Calculated properties

Crystal, Space group, Theory, Result
tetragonal ScVSn intermetallic, "P4/nmm, #129", r²SCAN, "electrons per atom (filled shells, Sn 5p) 3.4; band centre from the Fermi level (filled shells, Sn 5p) -2.52 eV"
tetragonal barium strontium titanium oxide (Ba3Sr5Ti8O24), "P4/mmm, #123", r²SCAN, "electrons per atom (filled shells, Ba 5p) 5.9; band centre from the valence band top (filled shells, Ba 5p) -10.13 eV; electrons per atom (filled shells, Ti 3d) 2.0; band centre from the valence band top (filled shells, Ti 3d) -3.24 eV; electrons per atom (filled shells, O 2p) 5.1; band centre from the valence band top (filled shells, O 2p) -2.19 eV"
tetragonal yttrium magnesium platinum germanide (Y2MgPt4Ge3), "P-4m2, #115", r²SCAN, "electrons per atom (filled shells, Ge 4p) 3.1; band centre from the Fermi level (filled shells, Ge 4p) -3.96 eV"
C11H14N2O6S, P21, r²SCAN+rVV10, "electrons per atom (filled shells, C 2p) 2.6; band centre from the valence band top (filled shells, C 2p) -5.12 eV; electrons per atom (filled shells, H 1s) 0.6; band centre from the valence band top (filled shells, H 1s) -6.02 eV; electrons per atom (filled shells, O 2p) 4.6; band centre from the valence band top (filled shells, O 2p) -3.88 eV"
orthorhombic zirconium indium nitride (Zr7In3N2), "Cmmm, #65", r²SCAN, "electrons per atom (filled shells, Zr 4d) 2.9; band centre from the Fermi level (filled shells, Zr 4d) -2.16 eV; electrons per atom (filled shells, In 5s) 1.1; band centre from the Fermi level (filled shells, In 5s) -6.40 eV; electrons per atom (filled shells, In 5p) 2.4; band centre from the Fermi level (filled shells, In 5p) -2.53 eV"
orthorhombic C6H3Br3O2, "P2_12_12_1, #19", r²SCAN+rVV10, "electrons per atom (filled shells, Br 4p) 5.0; band centre from the valence band top (filled shells, Br 4p) -2.89 eV"
monoclinic silver iridium fluoride (AgIrF6), "C2/m, #12", r²SCAN, "electrons per atom (filled shells, Ag 4d) 9.8; band centre from the valence band top (filled shells, Ag 4d) -1.17 eV; electrons per atom (filled shells, Ir 5d) 6.1; band centre from the valence band top (filled shells, Ir 5d) -4.50 eV; electrons per atom (filled shells, F 2p) 5.5; band centre from the valence band top (filled shells, F 2p) -4.48 eV"
C8H12I2Se, C2/c, r²SCAN+rVV10, "electrons per atom (filled shells, C 2p) 3.2; electrons per atom (filled shells, H 1s) 0.7; band centre from the valence band top (filled shells, H 1s) -5.58 eV; electrons per atom (filled shells, Se 4p) 4.0; band centre from the valence band top (filled shells, Se 4p) -2.27 eV; electrons per atom (filled shells, I 5p) 5.1"
triclinic C12H15ClN4O7, "P-1, #2", r²SCAN+rVV10, "electrons per atom (filled shells, N 2p) 3.8; band centre from the valence band top (filled shells, N 2p) -5.17 eV; electrons per atom (filled shells, Cl 3p) 5.0; band centre from the valence band top (filled shells, Cl 3p) -3.20 eV"
tetragonal La5Si2As, "I4/mcm, #140", r²SCAN, "electrons per atom (filled shells, As 4s) 1.5; band centre from the Fermi level (filled shells, As 4s) -10.74 eV; electrons per atom (filled shells, As 4p) 3.8; band centre from the Fermi level (filled shells, As 4p) -2.87 eV"
rhombohedral cesium rubidium potassium hydride (Cs4RbK3H8), "R-3m, #166", r²SCAN+rVV10, "electrons per atom (filled shells, H 1s) 1.6; band centre from the valence band top (filled shells, H 1s) -0.62 eV"
tetragonal La2TiPt4Ga3 intermetallic, "P-4m2, #115", r²SCAN, "electrons per atom (filled shells, Pt 5d) 8.9; band centre from the Fermi level (filled shells, Pt 5d) -3.73 eV; electrons per atom (filled shells, Ga 4s) 1.2; band centre from the Fermi level (filled shells, Ga 4s) -6.94 eV; electrons per atom (filled shells, Ga 4p) 2.2; band centre from the Fermi level (filled shells, Ga 4p) -3.18 eV"